First-principles data

Compound	Space group	Method	Hafnium 5d occupation number per atom	Mean energy of the filled hafnium 5d states measured from the Fermi level [eV]	Zinc 3d occupation number per atom	Mean energy of the filled zinc 3d states measured from the Fermi level [eV]	Germanium 4s occupation number per atom	Mean energy of the filled germanium 4s states measured from the Fermi level [eV]
HfZn$_{2}$Ge$_{2}$	Cmcm	r2SCAN meta-GGA	3.4	-3.24	10	-8.47	1.4	-9.28